First-principles data

Pnnm CaBr$_{2}$(110)/P2/c InNbO$_{4}$(110) by r2SCAN+rVV10 → work of separation 0.612 J/m2, shortest interatomic distance across the interface 2.14 Å, interface dipole Δ 1.42 eV
Ibam Ti$_{6}$Ge$_{5}$(110)/Pnma NiSi(001) by r2SCAN+rVV10 → work of separation 3.66 J/m2, shortest interatomic distance across the interface 2.27 Å, contact potential -0.0652 eV
Pm$\bar{3}$m NiAl(110)/P6/mmm ScB$_{2}$(10$\bar{1}$1), lattice match 4 by r2SCAN+rVV10 → work of separation 3.07 J/m2, shortest interatomic distance across the interface 2.04 Å, contact potential 1.09 eV
P6$_{3}$mc CuI(10$\bar{1}$0)/Cmcm CaSO$_{4}$(100) by r2SCAN+rVV10 → work of separation 0.16 J/m2, shortest interatomic distance across the interface 2.11 Å, interface dipole Δ 0.31 eV
Fm-3m NdSb(100) on P42/mnm RuO2(110) by r2SCAN+rVV10 → work of separation 2.13 J/m2, shortest interatomic distance across the interface 2.27 Å, contact potential -1.49 eV
C2/m ZnV2O6(001) on P-3m1 SrMg2Bi2(0001) by r2SCAN+rVV10 → work of separation 0.73 J/m2, shortest interatomic distance across the interface 2.00 Å, interface dipole Δ 0.78 eV
Pm$\bar{3}$m ScAl$_{3}$(100)/C2/c LaNbO$_{4}$(010) by r2SCAN+rVV10 (remark: this method failed a lab check: work of separation) → work of separation 1.16 J/m2
R$\bar{3}$m KPrS$_{2}$(10$\bar{1}$4)/I4/mmm Ca$_{4}$P$_{2}$O(110) by r2SCAN+rVV10 → work of separation 0.49 J/m2, shortest interatomic distance across the interface 2.70 Å, interface dipole Δ 0.69 eV
Pm$\bar{3}$m ScAl$_{3}$(110)/Imma Zn$_{2}$SnO$_{4}$(001) [spinel (100)] by r2SCAN+rVV10 (remark: this method failed a lab check: work of separation) → work of separation 3.02 J/m2
F$\bar{4}$3m AlP(110)/F$\bar{4}$3m CuCl(110) by r2SCAN+rVV10 → work of separation 1.33 J/m2, shortest interatomic distance across the interface 2.16 Å, interface dipole Δ 0.48 eV
Fm$\bar{3}$m SrF$_{2}$(111)/Pnma PbBr$_{2}$(001) by r2SCAN+rVV10 → work of separation 0.239 J/m2, shortest interatomic distance across the interface 2.37 Å, interface dipole Δ -0.292 eV
TiAl(101) on ZrO2-ended BaZrO3(001) (cubic perovskite structure) by r2SCAN+rVV10 (remark: this method failed a lab check: a work of adhesion's change between two substrates) → work of separation 1.43 J/m2, metal–substrate work of adhesion W$_{a}$ (not exceeding 2σ_metal) 1.43 J/m2, wetting angle 108 deg